rVV10 predicts that TaMo₃Se₇Te [#156] has a unit cell volume (12 atoms) of 267.7 Å³ and a volume per atom of 22.31 Å³.